First-principles data

r²SCAN+rVV10 predicts that Cs₄SnGe₃Cl₁₂ (Im-3m) has an n-type DOS effective mass of 0.93 m_0, a N_c at 300 K of 2.3e+19 cm⁻³, an energy separation between the two lowest conduction bands of 0.00 eV, an effective mass of holes of 0.088 m_0, a m_h* (DOS) of 0.081 m_0 and a valence band effective density of states N_v at 300 K of 5.8e+17 cm⁻³.
r2SCAN gives Ba₉Ge₄O (I4/m) a static k value of 40.8.